r2SCAN predicts that GeSiW [I4mm, no. 107] has a conventional cell volume of 85.47 Å³ and a number of atoms in the cell of 6.

PBEsol predicts that Sr2MgMoO6 [I4/m] has a conventional cell volume (Z = 2) of 243.3 Å³ and a volume per atom of 12.16 Å³.